r2SCAN gives Tl3PaF8 in Pm-3m a distance to the convex hull of 7 meV per atom, a cohesive energy (E_coh) of 4.68 eV per atom, a mass density of 7.14 g/cm3 and a spin-orbit-corrected formation energy per atom of -3.005 eV per atom.

r²SCAN+rVV10 gives Rb2SiBr6 in Fm-3m a distance to the convex hull of 26 meV per atom, a cohesive energy (E_coh) of 3.06 eV per atom and a mass density of 4.13 g/cm3.

r²SCAN+rVV10 predicts that RaCuCmS3 in Cmcm has a distance to the convex hull of 0.0 meV per atom, a cohesive energy (E_coh) of 5.09 eV per atom, a mass density of 7.21 g/cm3, a total magnetic moment of 0.00 μB per formula unit and a spin-orbit-corrected formation energy per atom of -1.879 eV per atom.

r²SCAN+rVV10 gives TlIn2AcI6 in R3 a distance to the convex hull of 91 meV per atom, a cohesive energy (E_coh) of 3.02 eV per atom, a mass density of 4.98 g/cm3 and a spin-orbit-corrected formation energy per atom of -0.968 eV per atom.

r2SCAN predicts that Cu3PS4 in I-42m has a distance to the convex hull of 6 meV per atom, a cohesive energy (E_coh) of 3.73 eV per atom and a mass density of 4.23 g/cm3.

r2SCAN predicts that Ca4ErO(BO3)3 in Cm (remark: 4f levels left out) has a distance to the convex hull of 6 meV per atom and a mass density of 3.91 g/cm3.

r²SCAN+rVV10 predicts that FrMgSbTe3 in P2_1/m has a distance to the convex hull of 17 meV per atom, a mass density of 5.23 g/cm3 and a spin-orbit-corrected formation energy per atom of -0.749 eV per atom.

r²SCAN+U predicts that CaMg14TiO16 in P4/mmm has a distance to the convex hull of 67 meV per atom and a mass density of 3.64 g/cm3.

r²SCAN+rVV10 gives BaCd3Br8 in R-3m a distance to the convex hull of 86 meV per atom, a cohesive energy (E_coh) of 2.85 eV per atom and a mass density of 4.84 g/cm3.

r²SCAN+rVV10 predicts that Ba2Cu2PaSe5 in C2/m has a distance to the convex hull of 0.0 meV per atom, a cohesive energy (E_coh) of 4.89 eV per atom, a mass density of 6.57 g/cm3 and a spin-orbit-corrected formation energy per atom of -1.576 eV per atom.

r²SCAN+rVV10 predicts that cubic perovskite BaZrS3 has a distance to the convex hull of 36 meV per atom, a cohesive energy (E_coh) of 5.61 eV per atom and a mass density of 4.28 g/cm3.

r²SCAN+rVV10 predicts that Cs4Sn2Te7 in C2/c has a distance to the convex hull of 6 meV per atom, a cohesive energy (E_coh) of 2.94 eV per atom, a mass density of 4.66 g/cm3 and a spin-orbit-corrected formation energy per atom of -0.819 eV per atom. Measurements on Cs4Sn2Te7 (monoclinic) find a density of 4.62 g/cm³ (directly measured).